{"formula": "InAlPAs", "sg": "R3m", "xc": "GFN1-xTB (tight binding)", "cell volume (hexagonal axes, 12 atoms) [Å³]": 283.1}
{"formula": "orthorhombic ordered Sn0.75Ge0.25O2", "sg": "No. 71", "xc": "rigid-ion Morse (force field)", "conventional cell volume [Å³]": 271.4, "number of atoms in the cell": 24, "volume per atom [Å³]": 11.31}
{"formula": "Zr4CN3", "sg": "Pmmm", "xc": "DFT-PBEsol", "unit cell volume [Å³]": 96.39, "number of formula units Z": 1}
{"formula": "Pb2Cd2S3Se", "sg": "P4/mmm", "xc": "DFT-PBEsol", "unit cell volume [Å³]": 188.0, "number of formula units Z": 1}
{"formula": "tetragonal AlZnPt6", "sg": "No. 123", "xc": "DFT-r2SCAN", "unit cell volume [Å³]": 117.9, "number of formula units Z": 1}
{"formula": "trigonal CuZrF6 (copper(II) hexafluorozirconate)", "sg": "No. 163", "xc": "DFT-r2SCAN", "unit cell volume (Z = 2) [Å³]": 213.0}
{"formula": "monoclinic AgCs4F5", "sg": "No. 12", "xc": "DFT-PBE", "volume of the unit cell [Å³]": 593.1, "number of formula units Z": 2}
{"formula": "orthorhombic Ga3PAsSb", "sg": "No. 44", "xc": "DFT-PBEsol", "volume of the unit cell [Å³]": 283.1, "number of formula units Z": 2}
{"formula": "rhombohedral ScNaTe2", "sg": "No. 166", "xc": "r2SCAN+rVV10", "unit cell volume (hexagonal axes) [Å³]": 341.2, "number of atoms in the cell": 12}
{"formula": "triclinic GaAl3Te6", "sg": "No. 1", "xc": "DFT-r2SCAN", "unit cell volume [Å³]": 326.3, "number of formula units Z": 1, "volume per atom [Å³]": 32.63}
{"formula": "tetragonal SnBe7CdCu16Si7Te32", "sg": "No. 111", "xc": "HSEsol", "volume of the conventional unit cell (Z = 1) [Å³]": 1602, "volume per atom [Å³]": 25.03}
{"formula": "monoclinic ScSeF", "sg": "No. 12", "xc": "r2SCAN+D3(BJ)", "unit-cell volume (12 atoms) [Å³]": 212.5, "volume per atom [Å³]": 17.71}
{"formula": "monoclinic AcCeRb2Se4", "sg": "No. 10", "xc": "r2SCAN+rVV10", "cell volume V (Z = 1) [Å³]": 275.4}
{"formula": "trigonal ScNaSe2", "sg": "No. 156", "xc": "PET-OMat-S (machine-learned potential)", "cell volume (4 atoms) [Å³]": 103.6}
{"formula": "orthorhombic TaWGe2Si2", "sg": "No. 22", "xc": "DFT-PBEsol", "cell volume [Å³]": 352.4, "number of atoms in the cell": 24}
{"formula": "orthorhombic Ni2P2O7 (nickel pyrophosphate)", "sg": "No. 43", "xc": "r2SCAN+U", "cell volume [Å³]": 940.7, "number of atoms in the cell": 88, "volume per atom [Å³]": 10.69}
{"formula": "orthorhombic VNa2As2", "sg": "No. 72", "xc": "DFT-r2SCAN", "cell volume V [Å³]": 481.0, "number of atoms in the cell": 20}
{"formula": "tetragonal Cd5TeS4", "sg": "No. 119", "xc": "DFT-HSE06", "cell volume V [Å³]": 545.6, "number of formula units Z": 2, "volume per atom [Å³]": 27.28}
{"formula": "orthorhombic BeGeF4", "sg": "No. 20", "xc": "HSE06+D3", "unit-cell volume [Å³]": 342.5, "number of atoms in the cell": 24}
{"formula": "tetragonal Pb5Cu4Y2", "sg": "No. 139", "xc": "DFT-r2SCAN", "unit cell volume [Å³]": 498.5, "number of atoms in the cell": 22}
{"formula": "monoclinic V3Se4", "sg": "No. 12", "xc": "PET-OMat-S (machine-learned potential)", "unit cell volume [Å³]": 252.5, "number of atoms in the cell": 14}
{"formula": "trigonal Nb3Ge2Sn", "sg": "No. 156", "xc": "PET-OMat-S (machine-learned potential)", "unit cell volume (12 atoms) [Å³]": 264.2, "volume per atom [Å³]": 22.02}
{"formula": "MoFe7", "sg": "P-6m2", "xc": "DFT-PBEsol", "unit cell volume [Å³]": 84.67, "number of formula units Z": 1}
{"formula": "monoclinic Sc2O2S (scandium oxysulfide)", "sg": "No. 15", "xc": "SevenNet-l3i5 (machine-learned potential)", "volume of the conventional unit cell (Z = 4) [Å³]": 283.3}